Calculated properties

[r2SCAN + spin-orbit coupling] AgInSnS4 in Imma, holes (remark: The undoped crystal's own electrons and holes change the coefficient by 10 μV/K or more up to 10¹⁹ per cm³ at 900 K, and the second set's often at heavier doping and lower temperature too. Those values hang on the gap, and on giving electrons and holes the same relaxation time. r2SCAN usually makes a gap too narrow. HSE06 gives these bands a gap of 1.45 eV): highest power factor over relaxation time (300 K) = 37 ×10¹⁰ W/(m K² s), highest power factor over relaxation time (600 K) = 55 ×10¹⁰ W/(m K² s), highest power factor over relaxation time (900 K) = 68 ×10¹⁰ W/(m K² s)
[r2SCAN + spin-orbit coupling] Ba4VN4 in P-1, electron transport (remark: The undoped crystal's own electrons and holes change the coefficient by 10 μV/K or more up to 10¹⁹ per cm³ at 300 K, up to 10²⁰ at 600 K and up to 10²¹ at 900 K, and the second set's often at heavier doping and lower temperature too. Those values hang on the gap, and on giving electrons and holes the same relaxation time. r2SCAN usually makes a gap too narrow. HSE06 gives these bands a gap of 0.36 eV): highest power factor over relaxation time (300 K) = 9.1 ×10¹⁰ W/(m K² s), highest power factor over relaxation time (600 K) = 17 ×10¹⁰ W/(m K² s), highest power factor over relaxation time (900 K) = 17 ×10¹⁰ W/(m K² s)
[r2SCAN + spin-orbit coupling] Y4N2Te2S in C2/m, electron transport (remark: The undoped crystal's own electrons and holes change the coefficient by 10 μV/K or more up to 10¹⁸ per cm³ at 900 K, and the second set's often at heavier doping and lower temperature too. Those values hang on the gap, and on giving electrons and holes the same relaxation time. r2SCAN usually makes a gap too narrow. HSE06 gives these bands a gap of 1.51 eV): highest power factor over relaxation time (300 K) = 10 ×10¹⁰ W/(m K² s), highest power factor over relaxation time (600 K) = 21 ×10¹⁰ W/(m K² s), highest power factor over relaxation time (900 K) = 28 ×10¹⁰ W/(m K² s)
[r2SCAN + spin-orbit coupling] BaYAgTe3 in Cmcm, electrons (remark: The undoped crystal's own electrons and holes change the coefficient by 10 μV/K or more up to 10¹⁸ per cm³ at 900 K, and the second set's often at heavier doping and lower temperature too. Those values hang on the gap, and on giving electrons and holes the same relaxation time. r2SCAN usually makes a gap too narrow. HSE06 gives these bands a gap of 1.09 eV): highest power factor over relaxation time (300 K) = 4.0 ×10¹⁰ W/(m K² s), highest power factor over relaxation time (600 K) = 11 ×10¹⁰ W/(m K² s), highest power factor over relaxation time (900 K) = 20 ×10¹⁰ W/(m K² s)
[r2SCAN + spin-orbit coupling] Mg3HgS4 in P-43m, hole carriers: highest power factor over relaxation time (300 K) = 30 ×10¹⁰ W/(m K² s), highest power factor over relaxation time (600 K) = 67 ×10¹⁰ W/(m K² s), highest power factor over relaxation time (900 K) = 81 ×10¹⁰ W/(m K² s)
[HSE06 + spin-orbit coupling] Y2RhSbO7 in Imma, electron transport: highest power factor over relaxation time (300 K) = 3.9 ×10¹⁰ W/(m K² s), highest power factor over relaxation time (600 K) = 11 ×10¹⁰ W/(m K² s), highest power factor over relaxation time (900 K) = 19 ×10¹⁰ W/(m K² s)
[r2SCAN + spin-orbit coupling] alpha-ruthenium tetraphosphide, hole carriers (remark: The undoped crystal's own electrons and holes change the coefficient by 10 μV/K or more up to 10¹⁹ per cm³ at 900 K, and the second set's often at heavier doping and lower temperature too. Those values hang on the gap, and on giving electrons and holes the same relaxation time. r2SCAN usually makes a gap too narrow. HSE06 gives these bands a gap of 1.49 eV): highest power factor over relaxation time (300 K) = 28 ×10¹⁰ W/(m K² s), highest power factor over relaxation time (600 K) = 61 ×10¹⁰ W/(m K² s), highest power factor over relaxation time (900 K) = 82 ×10¹⁰ W/(m K² s)
[r2SCAN + spin-orbit coupling] BeZnGe2As4 in I-42m, hole carriers (remark: The undoped crystal's own electrons and holes change the coefficient by 10 μV/K or more up to 10¹⁹ per cm³ at 300 K, up to 10²⁰ at 600 K and up to 10²⁰ at 900 K, and the second set's often at heavier doping and lower temperature too. Those values, of which some even have their sign reversed, hang on the gap, and on giving electrons and holes the same relaxation time. r2SCAN can close a real gap. HSE06 gives these bands a gap of 0.37 eV): highest power factor over relaxation time (300 K) = 8.0 ×10¹⁰ W/(m K² s), highest power factor over relaxation time (600 K) = 30 ×10¹⁰ W/(m K² s), highest power factor over relaxation time (900 K) = 60 ×10¹⁰ W/(m K² s)